An isolated sheet of Ga₄Se₃S was studied in r2SCAN (remark: doubtful), where its hole mass (harmonic mean over directions) equals 2.937 m_e.